When La$_2$Ag$_2$O$_2$TeSe (P4mm, No. 99) is calculated with r2SCAN, the root-mean-square displacement of tellurium along the c axis at 298 K is 0.097 angstrom, the 298 K rms displacement ⟨u_⊥c²⟩^(1/2) of tellurium atoms is 0.099 angstrom, the root-mean-square displacement of selenium along the c axis at 298 K is 0.097 angstrom and the 298 K rms displacement ⟨u_⊥c²⟩^(1/2) of selenium atoms is 0.102 angstrom.
We ran PBEsol+DMFT on ZrNiAs (Cmcm, No. 63) and found that its maximum long-time d-shell magnetic moment in the paramagnetic phase is 0.063 μB, its max. d-shell μ$_{inst}$ is 1.043 μB and its quasiparticle mass enhancement is 1.111.
When K$_3$Mg$_2$PaO$_6$ (C2/m, No. 12) is calculated with r²SCAN shifted to the HSE06 gap, the refractive index along c* at a wavelength of 589 nm is 1.76, the real part of the refractive index for E ∥ b at 589 nm is 1.80 and the refractive index n$_a$ at 589 nm is 1.80.
When ZrCoIrGa (F-43m, No. 216) is calculated with r2SCAN, the zirconium 4d occupation number per atom is 3.1, the centre of gravity of the occupied Zr 4d states with respect to the Fermi energy is -3.07 eV, the cobalt 3d occupation number per atom is 7.8, the centre of gravity of the occupied Co 3d states with respect to the Fermi energy is -2.15 eV, the iridium 5d occupation number per atom is 8.0 and the centre of gravity of the occupied Ir 5d states with respect to the Fermi energy is -3.18 eV.
When Ca$_2$Ru$_2$O$_7$ (Ima2, No. 46) is calculated with r2SCAN, the ρ is 4.91 g cm⁻³, the formation energy ΔE$_{cp}$ relative to the most competing phases is -6 meV/atom and the atomisation energy per atom is 5.31 eV per atom.
When KBaBiPoO6 (P21/m) is calculated with r2SCAN, the CIELAB lightness is 43, the CIELAB red-green coordinate a* is -3, the CIE b* is 3 and the CIELAB chroma C* is 4.
We ran r2SCAN on V$_2$NiIr$_9$ (P4/mmm, No. 123) and found that its elastic tensor component C$_{11}$ is 526 GPa, its elastic tensor component C$_{12}$ is 234 GPa, its elastic tensor component C$_{13}$ is 240 GPa, its elastic tensor component C$_{33}$ is 530 GPa, its elastic tensor component C$_{44}$ is 237 GPa and its elastic tensor component C$_{66}$ is 270 GPa.
When VOBr$_2$ (Immm, No. 71) is calculated with r²SCAN+U+rVV10, the volume per atom is 20.9 Å^3/atom.
We ran r²SCAN+rVV10 on Sr$_6$Te$_3$Se$_2$S (C2/m, No. 12) and found that its mean force-constant self-term for Sr is 71 N/m, its mean force-constant self-term for Te is 77 N/m, its mean force-constant self-term for Se is 69 N/m and its mean force-constant self-term for S is 60 N/m.
When a tin atom occupying a lead lattice site (next to 5 S and 1 Se) in Pb$_3$S$_2$Se (P4/mmm, No. 123) (1 out of 12) is calculated with r2SCAN (remark: doubtful: the cells may differ in a second way, such as a distortion that only some of them made, so their differences needn't come from the stated change), the unit-cell edge length a is 4.295 angstrom, the c-axis lattice parameter is 18.12 angstrom and the volume change per atom is 0.693 %.
When HoMnO$_3$ (P6$_3$cm, No. 185) is calculated with vdW-DF2, the C$_{33}$ is 291 GPa, the C$_{44}$ is 88.8 GPa and the C$_{66}$ is 55.8 GPa.
When Al8Cu4Tm (I4/mmm, No. 139) is calculated with r2SCAN (remark: metallic, and in good metals electrons carry most of the heat), the Pugh ratio (K/G) is 1.58, the longitudinal wave speed c$_L$ is 6.22 km/s, the transverse speed of sound is 3.65 km/s, the mean sound speed is 4.04 km/s, the θ$_D$ is 490 K and the minimum lattice thermal conductivity is 1.2 W/mK.
We ran r2SCAN on KMgCl$_3$ (P4/mbm, No. 127) and found that its electron density-of-states effective mass is 0.42 m_0, its N$_c$ at 300 K is 6.8e+18 cm^-3, its ΔE to next CB is 1.08 eV, its m$_h$* is 1.8 m_0, its m$_h$* (DOS) is 4.1 m_0 and its N$_v$ at 300 K is 2.1e+20 cm^-3.
When hole transport in In$_2$SiS$_3$ (P-1, No. 2) is calculated with r²SCAN with spin–orbit coupling, the absolute Seebeck coefficient S(T = 300 K) at doping level N = 1e+18 cm⁻³ is 543 μV K⁻¹, the absolute Seebeck coefficient S(T = 300 K) at doping level N = 1e+19 cm⁻³ is 347 μV K⁻¹, the absolute Seebeck coefficient S(T = 300 K) at doping level N = 1e+20 cm⁻³ is 167 μV K⁻¹ and the absolute Seebeck coefficient S(T = 300 K) at doping level N = 1e+21 cm⁻³ is 49 μV K⁻¹.
When an arsenic atom occupying a silicon lattice site paired with an aluminum atom occupying a silicon lattice site in alpha-quartz SiO$_2$ (P3$_2$21, No. 154) is calculated with HSE06, the spin magnetic moment in the +1 charge state is 1 μB, the spin magnetic moment in the 0 charge state is 0 μB and the spin magnetic moment in the -2 charge state is 0 μB.
When La3AsTe6 (Cmc21) is calculated with r²SCAN+rVV10 shifted to the HSE06 gap, the refractive index n$_a$ at 589 nm is 3.88, the real part of the refractive index for E ∥ b at 589 nm is 3.04 and the index of refraction for c-polarized light (589 nm) is 4.54.
When CaPtZn (P-62m, No. 189) is calculated with r2SCAN (remark: metallic, and in good metals electrons carry most of the heat), the Pugh ratio (K/G) is 2.48, the longitudinal wave speed c$_L$ is 3.91 km/s, the transverse speed of sound is 2.00 km/s, the mean sound speed is 2.24 km/s, the θ$_D$ is 248 K and the minimum lattice thermal conductivity is 0.61 W/mK.
We ran r²SCAN+rVV10 on Sr$_4$YAlO$_6$Cl$_2$ (Pmma, No. 51) and found that its magnetic moment is 0.00 μ_B/atom.
When LaFeSi$_2$ (Cmcm, No. 63) is calculated with r2SCAN, the phonon cutoff frequency is 382 cm^-1, the mean vibrational frequency is 212 cm^-1, the Debye temperature θ$_D$ from the average phonon frequency is 406 K, the largest gap in the phonon spectrum is 0 cm^-1, the energy of zero-point lattice vibrations is 39.4 meV/atom and the gravimetric heat capacity at constant volume (298 K) is 0.360 J/(g K).
We ran r²SCAN+rVV10 on Na(110) on top of Mo-ended Mo$_2$B(001) and found that its interfacial cleavage energy is 1.56 J m⁻², its W$_{adh}$ (upper limit 2 × metal surface energy) is 0.53 J m⁻², its equilibrium wetting angle θ$_{eq}$ is 0 deg and its separation between the metal and substrate slabs is 2.78 angstrom.
When a film of hexagonal BN(0001) on tetragonal TiAl(101) is calculated with r²SCAN+rVV10 (remark: an idealized interface; this method failed its lab check), the inverse interface capacitance 1/C$_i$ (ions relaxed) is 1.5 m²/F and the added EOT (electronic + ionic response) is 0.5 angstrom.
When a nitrogen atom occupying an oxygen lattice site in La$_3$AlO$_6$ (Cmc2$_1$, No. 36) (position 4a, x/a = 0, y/b = 0.45, z/c = 0.69) is calculated with r²SCAN with HSE06 band edges (remark: further charges may be stable), the zero-phonon energy for electron capture at a centre of charge 0 is 3.37 eV, the Franck–Condon shift for electron capture at charge 0 is 1.19 eV, the average phonon energy ⟨ħω⟩ for electron trapping at a defect of charge 0 is 51 meV, the lower-bound Huang-Rhys factor for capture of an electron by the defect with charge 0 is 23.6 and the emission peak energy for radiative electron capture in charge state 0 is 2.17 eV.
We ran r²SCAN+rVV10 on a film of SiO$_2$(110) [I-42d] on monoclinic LaNbO$_4$(110) and found that its closest atomic contact across the interface is 1.64 angstrom.
When BaIn$_2$P$_2$ (P6$_3$/mmc, No. 194) is calculated with r²SCAN+rVV10, the gravimetric heat capacity at constant volume (298 K) is 0.273 J/(g K).